| formula | space group | system | functional | remark | result | expt. |
|---|---|---|---|---|---|---|
| Pd4AuBi | C2/m | - | DFT (r2SCAN) | - | density 13.61 g/cc; cohesive energy per atom 3.86 eV atom⁻¹; density of states at the Fermi level 0.44 per eV per atom | - |
| Na5TlF8 | I-4 | - | r2SCAN+rVV10 | - | total magnetic moment per atom 0.00 Bohr magnetons per atom | - |
| Rb2KBiF6 | Fm-3m | - | hybrid DFT (HSE06) | - | ε∞ 2.09; refractive index (RI) 1.45; birefringence Δn 0.000; reflectance in the transparent region below the gap 0.033; clamped-ion polarisability 13.6 Å³ per formula unit | - |
| ZnGa4As4S | R3m | neutral As vacancy, site 3a at 0 0 0.95, As-rich | DFT (r2SCAN) | ends as Zn on As's site beside a vacancy of Zn | E_form 3.50 eV | - |
| Nb2C | P-3m1 | - | DFT (r2SCAN) | - | formation energy -0.58 eV atom⁻¹ | Nb2C (Mo2C type, hexagonal, P63/mmc): formation enthalpy -190 kJ/mol, or -0.6564 eV/atom (298 K) |
| Cs2Y2NpSe6 | C2/m | - | r2SCAN+rVV10 | - | maximum spin moment within an atomic sphere 3.05 Bohr magnetons | - |
| PtAg3Zn4 | P4/mmm | (110) surface plane, 8.2 Å film | DFT (PBEsol) | doubtful | N(E) within ~0.2 eV of EF 0.345 states/eV per atom | - |
| AuSbAs | P213 | - | DFT (r2SCAN) | - | modulus of rigidity 32.1 GPa; modulus of elasticity in tension 86.2 GPa; Poisson's ratio 0.34; density 9.55 g/cc; bulk modulus B 90.1 GPa; universal anisotropy index A^U 0.21 | - |
| Li6CuB4O10 | P-1 | at 300 K | DFT (r2SCAN) | - | median free path of the heat carriers 16 nm; median group velocity of heat-carrying phonons 3.2 km s⁻¹; median phonon scattering time for heat-carrying modes 4.3 ps | - |
| Cu2ZnSiSeS3 | Cm | - | DFT (r2SCAN) | - | minimum Si–S interatomic distance 2.15 angstrom; minimum Cu–S interatomic distance 2.28 angstrom; minimum Si–Se interatomic distance 2.29 angstrom; minimum Zn–S interatomic distance 2.35 angstrom | - |
| Ta2NbMo5 | I4/mmm | - | r2SCAN+SOC | - | N(E) within ~0.2 eV of EF 0.507 states/eV per atom | - |
| K2MnNp2Se6 | C2/m | - | r2SCAN+rVV10 | - | energy above the convex hull 40 meV/atom; cohesive energy per atom 4.32 eV atom⁻¹; density 5.42 g/cc; formation energy per atom including spin-orbit coupling -1.468 eV atom⁻¹ | - |
| LaLuNi4Ga2 | P-6m2 | - | HSE12s | - | softest optical mode frequency at q = 0 (negative if unstable) 53.05 cm^-1 | - |
| Ga7P2AsSb4 | R3m | neutral P vacancy (V_P) (site 2 of 2), 42-atom cell, from the pure elements | BEEF-vdW | doubtful: it includes the strain energy of another functional's geometry | E_form 1.47 eV | - |
| CdHg2S2Se | R3m | - | DFT (PBEsol) | - | softest optical mode frequency at q = 0 (negative if unstable) 23.21 cm^-1 | - |
| LuCu6Ta7O22 | C2 | - | r2SCAN+U | - | average volume per atom 12.1 Å^3/atom | - |
| CaTiSi2O7 | C2 | p-type conduction | HSE06 with spin–orbit coupling | - | thermopower at room temperature for a doping level of 1e+18 cm⁻³ 661 μV/K; thermopower at room temperature for a doping level of 1e+19 cm⁻³ 464 μV/K; thermopower at room temperature for a doping level of 1e+20 cm⁻³ 272 μV/K; thermopower at room temperature for a doping level of 1e+21 cm⁻³ 120 μV/K | - |
| C5H10BrN3O | P-1 | - | hybrid DFT (HSE06) | - | computed smallest direct gap 3.48 eV; computed band-gap energy (incl. SOC) 3.48 eV | - |
| YHPo | P-6m2 | - | DFT (r2SCAN) | - | effective mass of conduction electrons within the a–b plane 0.49 m0; me*[001] 0.65 m0 | - |
| Tl2Nb3S6 | R32 | - | DFT (r2SCAN) | - | total magnetic moment per atom 0.00 Bohr magnetons per atom | - |
| hydrogenated amorphous silicon, with 10% H | - | H vacancy (V_H), mean over sites, Fermi level at the valence band's top, against H2 molecules | hybrid DFT (HSE06) | this method failed its lab check in oxides; a learned potential made the glass | formation energy E^f[X^q] at q = +1 -0.20 eV; formation energy E^f[X^q] at q = 0 0.33 eV; formation energy E^f[X^q] at q = -1 1.06 eV | - |
| BiInSe | Pnma | neutral Bi vacancy, Bi-rich | r2SCAN+rVV10 | - | unrelaxed defect formation energy 2.27 eV; change in net magnetic moment 1 Bohr magnetons | - |
| CdGaAsO | R3m | - | MACE-MPA-0 (machine-learned potential) | - | bulk modulus B 70 GPa | - |
| Ag4GeO4 | P42/n | - | strained cells' stresses (r2SCAN) | - | P-wave modulus M as provided to AMSET 74 GPa | - |
| Be6ZnS2Se5 | R3m | - | hybrid DFT (HSE06) | - | formation energy -0.95 eV atom⁻¹ | - |
| La2Pt4Ge3Bi | P-4m2 | - | DFT (r2SCAN) | - | plasma frequency ωp 4.35 eV; vF,rms 5.30 ×10⁵ m/s; ρ0 × λ 14.5 ×10⁻¹⁶ Ω m²; min. plasma freq. 3.65 eV; maximum plasma energy ħω_p 4.66 eV; product of resistivity and electron mean free path along the most favourable axis 12.6 ×10⁻¹⁶ Ω m² | - |
| BaAg2AsTe4 | I222 | - | r2SCAN+rVV10 | - | main component Vzz of the EFG tensor at As -2.14 ×10²¹ V/m²; quadrupole asymmetry parameter for arsenic 0.49; As quadrupolar coupling constant CQ (absolute value) 16.1 MHz; max. NQR freq. (As) 8.34 MHz; main component Vzz of the EFG tensor at Te 49.6 ×10²¹ V/m²; quadrupole asymmetry parameter for tellurium 0.77 | - |
| C13H9Cu2IN4 | P21/m | - | r2SCAN+rVV10 shifted to the HSE06 gap | - | computed E_onset − Eg 0.19 eV; direct-transition absorption onset at α = 10 × 10⁴ cm⁻¹ 2.84 eV; α_direct at λ = 589 nm 0.00 per μm; maximum theoretical PV efficiency for a 0.5-micrometer-thick absorber (direct absorption only) 10.2 % | - |
| Cs2LiAsI6 | Fm-3m | - | r2SCAN+rVV10 | - | energy above the convex hull 40 meV/atom; cohesive energy per atom 2.57 eV atom⁻¹; density 4.70 g/cc; formation energy per atom including spin-orbit coupling -1.063 eV atom⁻¹ | - |
| Sc2Te3 | P21/m | p-type conduction | r2SCAN with spin–orbit coupling | The undoped crystal's own electrons and holes change the coefficient by 10 μV/K or more up to 10¹⁸ per cm³ at 300 K, up to 10¹⁹ at 600 K and up to 10²⁰ at 900 K, and the second set's often at heavier doping and lower temperature too. Those values hang on the gap, and on giving electrons and holes the same relaxation time. r2SCAN usually makes a gap too narrow. HSE06 gives these bands a gap of 0.56 eV | thermopower at room temperature for a doping level of 1e+18 cm⁻³ 328 μV/K; thermopower at room temperature for a doping level of 1e+19 cm⁻³ 193 μV/K; thermopower at room temperature for a doping level of 1e+20 cm⁻³ 79 μV/K | - |
| Ti4Zn | I4/mmm | - | DFT (PBEsol) | - | bulk modulus B 116 GPa | - |
| In2Ga5P6Sb | R3m | +2.25% biaxial strain in the (0001) plane | evGW0@r2SCAN | - | computed lowest direct bandgap 0.871 eV | - |